MgS (space group #75) / r2SCAN / unit cell volume 1412 Å³ / number of formula units Z 39 / volume per atom 18.10 Å³
MgTa2O6 (space group P42/mnm) / r2SCAN / unit cell volume 205.1 Å³ / number of atoms in the cell 18
Al3FeRu4 (space group #123) / r2SCAN / unit cell volume (8 atoms) 105.4 Å³ / volume per atom 13.17 Å³
Ag8F6S (space group #148) / r2SCAN+rVV10 / conventional cell volume (hexagonal axes, Z = 3) 701.1 Å³
Al5As3P2 (space group #5) / PBEsol / unit cell volume 436.9 Å³ / number of formula units Z 2
Cd3STe2 (space group #156) / HSE06+D3 / cell volume (Z = 1) 181.9 Å³
Co3Mg2MnS8 (space group #166) / r2SCAN / unit cell volume (hexagonal axes) 725.3 Å³ / number of formula units Z 3 / volume per atom 17.27 Å³
CuRhSnTi (space group #216) / PBEsol / conventional cell volume 241.6 Å³ / number of formula units Z 4 / volume per atom 15.10 Å³
Cu3N (space group #182) / AM05 / cell volume (Z = 2) 85.85 Å³
Ba2Bi5K3O15 (space group #166) / r2SCAN+rVV10 / unit-cell volume (hexagonal axes) 1142 Å³ / number of formula units Z 3
SSiTe (space group #5) / LDA / unit cell volume (12 atoms) 333.8 Å³
Cu / PBE / volume of the unit cell 47.51 Å³ / number of atoms in the cell 4 / volume per atom 11.88 Å³